According to r2SCAN shifted to the HSE06 gap, AcCrPuO6 [P-31c] has a theoretical E_onset − E_g of 0.13 eV, a direct absorption edge (α = 10 μm⁻¹) of 2.13 eV, an α_dir(589 nm) of 7.8 per μm and an ideal solar conversion efficiency of a 0.5 micron thick PV cell without phonon-assisted absorption of 21.2 %. At the HSE06 level, a (100)-oriented IrSb2 surface [P21/c] (Sb-terminated, with Ir beneath, from the bulk band edges) shows a VBM depth below vacuum of 4.84 eV. At the r2SCAN with HSE06 band edges level, the HfNi2Ga–GaN(0001) interface (remark: this method failed its lab check) shows a Schottky barrier height for electrons of 0.17 eV and a Schottky barrier height for holes of 2.99 eV. At the r2SCAN+rVV10 level, rock-salt InAs [Fm-3m] shows a ΔH_f of -0.16 eV per atom. In the lab, InAs (F-43m) shows a formation enthalpy of -58.6 kJ/mol (298 K). According to r2SCAN+rVV10, a (111)-oriented Ti3ON3 surface [Pm-3m] has a surface energy σ of 0.69 J/m^2. According to r2SCAN+rVV10, C16H14N4 [P21/c] has a mean Bader basin volume V_Bader of C of 10.3 Å^3, a mean Bader basin volume V_Bader of H of 6.5 Å^3 and a mean Bader basin volume V_Bader of N of 14.9 Å^3. According to HSE06 + SOC, holes in SrCaMg2Sn2 [P3m1] has a 900 K Seebeck coefficient when doped to 1e+18 carriers per cubic centimeter of -50 μV K⁻¹, a 900 K Seebeck coefficient when doped to 1e+19 carriers per cubic centimeter of -49 μV K⁻¹, a 900 K Seebeck coefficient when doped to 1e+20 carriers per cubic centimeter of -37 μV K⁻¹ and a 900 K Seebeck coefficient when doped to 1e+21 carriers per cubic centimeter of 52 μV K⁻¹. At the HSE06 level, spinel ZnCr2O4 shows a theoretical band gap of 4.59 eV.